* tetragonal NaInPb2(111) slab in P4/mmm, no. 123: r²SCAN γ_surf 0.34 J/m2
* rhombohedral CaGe(BO3)2 in R-3, no. 148: r2SCAN shifted to the HSE06 gap long-wavelength index of refraction 1.73, optical permittivity ε_opt 2.98, 589 nm refractive index 1.74, Δn(λ → ∞) 0.072, optical birefringence at 589 nm 0.075, Vd 68
* ErPt3 on β-Ga2O3(001): r²SCAN interfacial energy per unit area (γ_int) 0.42 J/m2
* orthorhombic Zn(NH3)CO3 in Pna21, no. 33, point defect Li_Zn, reservoirs: phases into which the host would decompose: r2SCAN+rVV10 with HSE06 band edges (remark: further charges may be stable) E_f(q = 0, EF = E_VBM) 1.94 eV, E_f(q = -1, EF = E_VBM) 4.09 eV
* orthorhombic Sc5HfIn6 in Immm, no. 71: r²SCAN N_3d(EF) of Sc in states/(eV·Sc atom) 0.79, N_5d(EF) of Hf in states/(eV·Hf atom) 0.68, N_5s(EF) of In in states/(eV·In atom) 0.029, N_5p(EF) of In in states/(eV·In atom) 0.18
* KTiPSe5 in C2/m: r2SCAN+rVV10 formation energy per atom -0.89 eV per atom
* monoclinic YbZr(PO4)2 in C2, no. 5: HSE06 theoretical VBM–CBM gap 0.47 eV
* Pb3SnBr6Cl2 in C2/m: r2SCAN+rVV10 energy above hull (E_hull) 72 meV per atom, E_coh per atom 3.06 eV per atom, mass density 5.19 g/cm³, formation energy per atom including spin-orbit coupling -0.963 eV per atom
* orthorhombic HgCd2S3 in Cmc21, no. 36, point defect Hg_Cd, at the allowed chemical potentials that minimize its formation energy: r2SCAN+rVV10 with HSE06 band edges formation energy (EF = Eg/2) 0.10 eV
* trigonal indium(III) selenide in P-3m1, no. 164, valence-band holes: HSE06+SOC absolute Seebeck coefficient S(T = 300 K) at doping level N = 1e+18 cm⁻³ 678 μV/K, absolute Seebeck coefficient S(T = 300 K) at doping level N = 1e+19 cm⁻³ 480 μV/K, absolute Seebeck coefficient S(T = 300 K) at doping level N = 1e+20 cm⁻³ 284 μV/K, absolute Seebeck coefficient S(T = 300 K) at doping level N = 1e+21 cm⁻³ 100 μV/K
* Ag3IrBr7 in Cm: r2SCAN+rVV10 plasma energy ħω_p 0.40 eV, RMS Fermi velocity 0.88 ×10⁵ m/s, resistivity–mean free path product (ρλ) 292 ×10⁻¹⁶ Ω m², lowest Drude plasma frequency 0.26 eV, ωp,max 0.48 eV, ρλ along the most favorable axis 231 ×10⁻¹⁶ Ω m²
* monoclinic LiSr2Be(B2O5)(BO3) in P21/c, no. 14: r²SCAN formation energy per atom -2.91 eV per atom